crystal & symmetry & functional & remark & total magnetic moment per formula unit [μB] \\
\hline
U2O3 (uranium oxide) & P-3m1, no. 164 & r2SCAN meta-GGA & - & 0.00 \\
YCoC2 (yttrium cobalt carbide) & Cc, no. 9 & r2SCAN meta-GGA & - & 0.00 \\
PuReB4 (plutonium rhenium boride) & Pbam, no. 55 & r2SCAN meta-GGA & - & 0.00 \\
intermetallic MnCuGa & P-6m2, no. 187 & HSE06 hybrid DFT & another spin order may be lower & 3.85 \\
Mo2TeSe3 & P3m1, no. 156 & r2SCAN+rVV10 & - & 0.00 \\
Co4Sc3Cr2V3O16 & P2 & r2SCAN meta-GGA & - & 0.00 \\
Zn4KAs2P & R-3m, no. 166 & r2SCAN+rVV10 & - & 0.00 \\
intermetallic Rh2VSn & I4/mmm, no. 139 & OFR2 & in its own antiferromagnetic order & 0.00 \\
BaAc2Mn2O7 & I4/mmm & r2SCAN+U & - & 8.00 \\
CaGeSe2 & Pm & r2SCAN+rVV10 & - & 0.00 \\
PdCo2PtGe2 (palladium cobalt platinum germanide) & P-6m2, no. 187 & DFT-LDA & another spin order may be lower & 1.80 \\
Mg6MnAs2 & P3 & r2SCAN meta-GGA & another spin order may be lower & 3.81 \\
TiMn3RuP4 (titanium manganese ruthenium phosphide) & P2_1/m, no. 11 & r2SCAN+rVV10 & the magnetic order is undecided & 0.00 \\
Cs2PdBiP (cesium palladium bismuth phosphide) & Ama2, no. 40 & r2SCAN meta-GGA & - & 0.00 \\
Fe3Si & Fm-3m & TM & - & 4.95 \\
KRhF6 (potassium rhodium fluoride) & R-3, no. 148 & BEEF-vdW & other calculations of this phase find no net moment & 2.0 \\